Cs2NaRuOF5 in I4mm was studied in r2SCAN, where its in-plane (ab) electron effective mass equals 40 m_e and its electron effective mass along [001] equals 22 m_e.

Within TM, Ba2AgGa in R3m is found to have an average DOS within approximately ±0.2 eV of the Fermi level of 0.785 states/eV per atom.

Within r²SCAN+rVV10 with HSE06 band edges, P4mm BaTiO3(110) on P42/mnm MnF2(100) is found to have a VBM of BaTiO3 relative to MnF2 of -0.501 eV and a CBM of BaTiO3 relative to MnF2 of -2.03 eV.

Ba3In2O6(001) (I4/mmm) covered by C(0001) (P6_3/mmc) was studied in r²SCAN+rVV10, where its shortest interatomic distance across the interface equals 3.13 Å and its interface dipole equals 0.0229 eV.

Within r2SCAN, Cs2Al(NO3)5 in P3_121 is found to have an electron DOS mass m_de of 11 m_e, a N_c at 300 K of 9e+20 cm^-3, an energy separation to the next conduction band of 0.00 eV, a hole DOS effective mass of 23 m_e, a 300 K effective density of valence-band states N_V of 2.7e+21 cm^-3 and a valence-band separation E_v1 − E_v2 of 0.00 eV.

In4Sn3O12 in P1 (at 600 K) was studied in r2SCAN, where its phonon frequency below which 50% of the heat is carried equals 47 1/cm and its phonon frequency below which 90% of the heat is carried equals 181 1/cm.

Within PBEsol, wolframite-type MgMoO4 in P2/c (remark: without LO-TO splitting) is found to have a highest phonon wavenumber at q = 0 (without LO–TO splitting) of 886 1/cm.

Within r²SCAN+D3(BJ), Sn2Se3 in R-3m is found to have an average DOS within approximately ±0.2 eV of the Fermi level of 0.339 states/eV per atom.

Within r2SCAN, La2PdGe2 in C2/m is found to have a palladium electric field gradient (V_zz) of 17.2 ×10²¹ V/m², a η_Q(Pd) of 0.01, an abs(C_Q) for Pd of 274 MHz and a highest Pd NQR frequency of 82.3 MHz.

BaNiCuSb2 in I-4m2 was studied in r2SCAN, where its abs(C_Q) for Ni equals 1.04 MHz, its highest Ni NQR frequency equals 0.518 MHz, its copper electric field gradient (V_zz) equals -0.27 ×10²¹ V/m², its η_Q(Cu) equals 0.00, its abs(C_Q) for Cu equals 1.43 MHz and its highest Cu NQR frequency equals 0.714 MHz.

Y2WMnSi2C in Cm was studied in r2SCAN, where its PDOS(E_F) of yttrium 4d orbitals per eV per atom of Y equals 0.55, its PDOS(E_F) of tungsten 5d orbitals per eV per atom of W equals 0.62, its PDOS(E_F) of manganese 3d orbitals per eV per atom of Mn equals 0.66, its PDOS(E_F) of silicon 3p orbitals per eV per atom of Si equals 0.15 and its PDOS(E_F) of carbon 2p orbitals per eV per atom of C equals 0.091.

Within HSE06+BSE, BaMgAg2V2O8 in P-3 is found to have an E_b^exc of the direct-exciton ground state of 1.012 eV, a first bright exciton energy E_X of 3.740 eV and a n(589 nm) with excitonic effects of 2.171.

Within r2SCAN, Ir2Al2Si in P-3m1 is found to have a NN Ir–Si separation of 2.49 Å and a NN Ir–Al separation of 2.51 Å.

Within r2SCAN, Pd6AuIn2 in C2/m is found to have a 4d-projected electron count per Pd site in the occupied bands of 9.4, a DOS-weighted average of E − E_F over occupied Pd 4d states of -2.60 eV, a 5d-projected electron count per Au site in the occupied bands of 9.7, a DOS-weighted average of E − E_F over occupied Au 5d states of -4.44 eV, a 5s-projected electron count per In site in the occupied bands of 1.1 and a DOS-weighted average of E − E_F over occupied In 5s states of -6.30 eV.

Within r2SCAN, MgHf3Ir2NiIn2 in Amm2 is found to have a bulk modulus of 149 GPa.

ZrSn2 in Fddd was studied in r2SCAN, where its √⟨u_a²⟩ of Zr at 298 K equals 0.070 Å, its root mean square displacement (RMSD) of Zr along the crystallographic b axis at 298 K equals 0.077 Å, its √⟨u_c²⟩ of Zr at 298 K equals 0.068 Å, its √⟨u_a²⟩ of Sn at 298 K equals 0.081 Å, its root mean square displacement (RMSD) of Sn along the crystallographic b axis at 298 K equals 0.088 Å and its √⟨u_c²⟩ of Sn at 298 K equals 0.074 Å.